Calculated properties

At the HSE06 with spin–orbit coupling level, conduction-band electrons in orthorhombic BaCaMgBi₂ [Cmc2₁] shows a highest power factor over relaxation time (300 K) of 3.5 ×10¹⁰ W/(m K² s), a highest power factor over relaxation time (600 K) of 10 ×10¹⁰ W/(m K² s) and a highest power factor over relaxation time (900 K) of 20 ×10¹⁰ W/(m K² s).

According to r²SCAN with spin–orbit coupling, conduction-band electrons in rucklidgeite (PbBi₂Te₄) (remark: The undoped crystal's own electrons and holes change the coefficient by 10 μV/K or more up to 10¹⁸ per cm³ at 300 K, up to 10¹⁹ at 600 K and up to 10²⁰ at 900 K, and the second set's often at heavier doping and lower temperature too. Those values, of which some even have their sign reversed, hang on the gap, and on giving electrons and holes the same relaxation time. r2SCAN usually makes a gap too narrow. HSE06 gives these bands a gap of 0.11 eV) has a highest power factor over relaxation time (with a coefficient of at least 100 microvolt per K, 300 K) of 3.4 ×10¹⁰ W/(m K² s) and a highest power factor over relaxation time (with a coefficient of at least 100 microvolt per K, 600 K) of 6.1 ×10¹⁰ W/(m K² s).

At the HSE06 with spin–orbit coupling level, electrons in MgGa2SnN4 [I-42m] shows a highest power factor over relaxation time (300 K) of 1.7 ×10¹⁰ W/(m K² s), a highest power factor over relaxation time (600 K) of 4.8 ×10¹⁰ W/(m K² s) and a highest power factor over relaxation time (900 K) of 8.6 ×10¹⁰ W/(m K² s).

At the r²SCAN with spin–orbit coupling level, conduction-band electrons in monoclinic Cu₂TiTe₃ [C2/m] (remark: The undoped crystal's own electrons and holes change the coefficient by 10 μV/K or more up to 10²⁰ per cm³ at 300 K, up to 10²⁰ at 600 K and up to 10²¹ at 900 K, and the second set's often at heavier doping and lower temperature too. Those values, of which some even have their sign reversed, hang on the overlap, and on giving electrons and holes the same relaxation time. r2SCAN can close a real gap) shows a highest power factor over relaxation time (300 K) of 8.9 ×10¹⁰ W/(m K² s), a highest power factor over relaxation time (600 K) of 11 ×10¹⁰ W/(m K² s) and a highest power factor over relaxation time (900 K) of 9.0 ×10¹⁰ W/(m K² s).

At the HSE06 with spin–orbit coupling level, hole-type charge carriers in orthorhombic Ca₂HfS₄ [Cmmm] shows a highest power factor over relaxation time (300 K) of 11 ×10¹⁰ W/(m K² s), a highest power factor over relaxation time (600 K) of 31 ×10¹⁰ W/(m K² s) and a highest power factor over relaxation time (900 K) of 47 ×10¹⁰ W/(m K² s).

At the r²SCAN with spin–orbit coupling level, electrons in Mo2Te3Se [P3m1] (remark: The undoped crystal's own electrons and holes change the coefficient by 10 μV/K or more up to 10¹⁸ per cm³ at 600 K and up to 10¹⁹ at 900 K, and the second set's often at heavier doping and lower temperature too. Those values hang on the gap, and on giving electrons and holes the same relaxation time. r2SCAN usually makes a gap too narrow. HSE06 gives these bands a gap of 0.95 eV) shows a highest power factor over relaxation time (300 K) of 15 ×10¹⁰ W/(m K² s), a highest power factor over relaxation time (600 K) of 35 ×10¹⁰ W/(m K² s) and a highest power factor over relaxation time (900 K) of 47 ×10¹⁰ W/(m K² s).

According to r²SCAN with spin–orbit coupling, electrons in CaCuTeF [P4/nmm] has a highest power factor over relaxation time (300 K) of 32 ×10¹⁰ W/(m K² s), a highest power factor over relaxation time (600 K) of 75 ×10¹⁰ W/(m K² s) and a highest power factor over relaxation time (900 K) of 100 ×10¹⁰ W/(m K² s).

At the r²SCAN with spin–orbit coupling level, conduction-band electrons in hexagonal BaAgBi [P6₃/mmc] (remark: The undoped crystal's own electrons and holes change the coefficient by 10 μV/K or more up to 10¹⁹ per cm³ at 300 K, up to 10²⁰ at 600 K and up to 10²⁰ at 900 K, and the second set's often at heavier doping and lower temperature too. Those values hang on the overlap, and on giving electrons and holes the same relaxation time. r2SCAN can close a real gap) shows a highest power factor over relaxation time (with a coefficient of at least 100 microvolt per K, 300 K) of 15 ×10¹⁰ W/(m K² s).